Crystal	Space group	Theory	Remark	Result	measured
As₆Ca₃ScZr₂	C2/m	r2SCAN meta-GGA	-	scandium electric field gradient (V_zz) -0.63 ×10²¹ V/m²; EFG asymmetry parameter η at the Sc site 0.04; magnitude of the Sc quadrupole coupling constant 3.37 MHz; maximum scandium nuclear quadrupole resonance (NQR) frequency 0.722 MHz; zirconium electric field gradient (V_zz) -1.33 ×10²¹ V/m²; EFG asymmetry parameter η at the Zr site 0.01	-
AsGe₂Nb₅	I4/mcm	r2SCAN meta-GGA	-	average interband dielectric loss factor ε″ over the 800–2500 nm band 39	-
Ba2Ag3Zn2	Cmcm	r2SCAN meta-GGA	-	lightness (L*) 85; CIELAB a* -3; CIELAB b* (+ yellow, − blue) 8; chroma (C*_ab) 8	-
Mo₂PtS₆	P3̄m1	revTPSS	-	density of electronic states g(E) within roughly 0.2 eV on either side of the Fermi level 0.268 states/eV per atom	-
HgNb₃	Pm3̄n	SevenNet-0 (machine-learned potential)	-	lowest Γ-point phonon frequency excluding acoustic modes (imaginary reported as negative) 83.50 cm-1	-
F₂Na	C2/m	GGA-PBEsol	without LO-TO splitting	highest phonon wavenumber at q = 0 (without LO–TO splitting) 539 cm-1	-
EuO₆PdTe	P312	r2SCAN meta-GGA	-	mean atoms-in-molecules (AIM) charge on Eu 2.05 e; mean atoms-in-molecules (AIM) charge on Pd 1.39 e; mean atoms-in-molecules (AIM) charge on Te 3.39 e; mean atoms-in-molecules (AIM) charge on O -1.14 e	-
cubic aluminium arsenide	-	HSE06 hybrid DFT	-	calculated E_gap 2.1 eV	band gap = 2.17 eV (300 K, indirect)